{"compound": "B₂CaNbO₆", "space_group": "#148", "method": "r2SCAN", "elastic constant C11 [GPa]": 248, "elastic constant C12 [GPa]": 109, "elastic constant C13 [GPa]": 85.8, "elastic constant C33 [GPa]": 139, "elastic constant C44 [GPa]": 47.4, "elastic constant C14 [GPa]": 25.1}
{"compound": "Co-Ir compound CoIr₂", "space_group": "#8", "method": "r2SCAN", "elastic constant C11 [GPa]": 540, "elastic constant C12 [GPa]": 183, "elastic constant C13 [GPa]": 212, "elastic constant C22 [GPa]": 570, "elastic constant C23 [GPa]": 187, "elastic constant C33 [GPa]": 500}
{"compound": "niobium arsenide Nb₄As₃", "space_group": "#63", "method": "r2SCAN", "elastic constant C44 [GPa]": 88.0, "elastic constant C55 [GPa]": 103, "elastic constant C66 [GPa]": 114}
{"compound": "manganese indium oxide Mn₅In₃O₁₂", "space_group": "#1", "method": "r2SCAN+U", "elastic constant C45 [GPa]": -0.2, "elastic constant C46 [GPa]": -4.8, "elastic constant C56 [GPa]": 1.8}
{"compound": "Sr3Ca5Mn3Fe5O24", "space_group": "P1", "method": "r2SCAN+U", "elastic constant C24 [GPa]": -1.3, "elastic constant C25 [GPa]": 0.1, "elastic constant C26 [GPa]": -2.8, "elastic constant C34 [GPa]": -1.6, "elastic constant C35 [GPa]": 2.3, "elastic constant C36 [GPa]": 1.5}
{"compound": "Pt-Au compound Pt₄Au", "space_group": "#166", "method": "r2SCAN", "elastic constant C11 [GPa]": 331, "elastic constant C12 [GPa]": 209, "elastic constant C13 [GPa]": 202, "elastic constant C33 [GPa]": 306, "elastic constant C44 [GPa]": 27.9, "elastic constant C14 [GPa]": -5.6}
{"compound": "strontium nickel oxide Sr₆Ni₅O₁₅", "space_group": "#155", "method": "r2SCAN+U and HSE06", "elastic constant C11 [GPa]": 191, "elastic constant C12 [GPa]": 69.1, "elastic constant C13 [GPa]": 64.4, "elastic constant C33 [GPa]": 291, "elastic constant C44 [GPa]": 39.7, "elastic constant C14 [GPa]": -4.1}
{"compound": "V-Rh-Cu compound V₆RhCu", "space_group": "#200", "method": "r2SCAN", "elastic constant C11 [GPa]": 394, "elastic constant C12 [GPa]": 125, "elastic constant C44 [GPa]": 78.3}
{"compound": "La6S5", "space_group": "C2/m", "method": "r2SCAN+rVV10", "elastic constant C44 [GPa]": 52.2, "elastic constant C55 [GPa]": 54.5, "elastic constant C66 [GPa]": 37.8, "elastic constant C15 [GPa]": -21.0, "elastic constant C25 [GPa]": 21.2, "elastic constant C35 [GPa]": -0.2}
{"compound": "DyFeGe₂O₇", "space_group": "#12", "method": "r2SCAN+U", "remark": "elastically unstable", "elastic constant C44 [GPa]": 15.3, "elastic constant C55 [GPa]": 59.6, "elastic constant C66 [GPa]": 51.3, "elastic constant C15 [GPa]": -22.3, "elastic constant C25 [GPa]": -27.4, "elastic constant C35 [GPa]": -12.1}
{"compound": "C₂₀H₃₆I₂N₄NiO₂", "space_group": "#2", "method": "r2SCAN+rVV10", "elastic constant C11 [GPa]": 22.7, "elastic constant C12 [GPa]": 5.7, "elastic constant C13 [GPa]": 7.9, "elastic constant C22 [GPa]": 25.4, "elastic constant C23 [GPa]": 7.0, "elastic constant C33 [GPa]": 19.9}
{"compound": "chromium vanadium sulfide CrVS₃", "space_group": "#148", "method": "r2SCAN", "elastic constant C15 [GPa]": -0.1}